Zr₃In/CdZnTe₂ (110) stack / DFT-r2SCAN / interface energy: -0.09 J/m²
ScPd2Ga on 6H-SiC(000-1) / r²SCAN with HSE06 band edges (remark: this method failed its lab check) / electron barrier: 1.50 eV / hole barrier: 1.41 eV
HgIn4Te3 [P2/c] / r²SCAN+rVV10 / bulk modulus: 40 GPa
K₂SrUCl₈ [P2/m] / DFT-HSE06 / sizes of the largest moments within atomic spheres (U): 1.85 μB
wurtzite aluminum nitride [P6₃mc], H–Zn defect pair (Hᵢ–Zn_Al) / DFT-HSE06 / net spin moment (charge +1): 1 μB / net spin moment (charge 0): 0 μB / net spin moment (charge -2): 0 μB
Cu₃Co₄Ni₅ [Pmm2], at 10 GPa / EAM (force field) / volume: 11 Å³/atom
LaFeCo₂ [C2/m] / HSE12 / net magnetic moment: 1.5 μB/atom
In (101) deposited on fluorite-type ThO₂ (111) / r²SCAN+rVV10 (remark: this method failed a lab check: a work of adhesion's change between two substrates) / work of separation: 0.560 J/m² / work of adhesion (at most twice the metal's surface energy): 0.558 J/m² / contact angle: 85.4 degrees
HfIrBeGa [F-43m] / DFT-HSE06 / formation energy: -0.6 eV/atom
TlAgTe [Pnma], Sr at the Ag position, in the growth that favours it most / r²SCAN+rVV10 with HSE06 band edges / formation energy with Fermi level in mid gap: 1.49 eV
Sc₂MgAu₄In [R3̄m] / DFT-r2SCAN / states at the Fermi level per eV per atom of its element (Sc 3d): 0.87 / states at the Fermi level per eV per atom of its element (Au 5d): 0.075 / states at the Fermi level per eV per atom of its element (In 5s): 0.028 / states at the Fermi level per eV per atom of its element (In 5p): 0.41
chalcopyrite GaAlAs₂, holes in the valence band / r²SCAN+SOC / Seebeck coefficient at 600 K (doping 1e+18 per cm³): 581 μV/K / Seebeck coefficient at 600 K (doping 1e+19 per cm³): 385 μV/K / Seebeck coefficient at 600 K (doping 1e+20 per cm³): 204 μV/K / Seebeck coefficient at 600 K (doping 1e+21 per cm³): 87 μV/K
Ni₁₅RhAl₄ [P4/mmm] / DFT-r2SCAN / field gradient Vzz (Rh): -1.27 ×10²¹ V/m² / field gradient's asymmetry (Rh): 0.00
La₉ScSn₂ [P4/mmm], In at the Sn position, 1 in 4 / AM05 / density of states within about 0.4 eV of the Fermi level: 1.361 states/eV per atom
Y₆CSe₅ [C2/m] / DFT-r2SCAN / reflectance (450 nm): 21 % / reflectance (550 nm): 13 % / reflectance (633 nm): 25 % / reflectance (650 nm): 30 %
dinickel nitride (Ni₂N) [Pbcn] / OFR2 / calculated band gap: 0.0 eV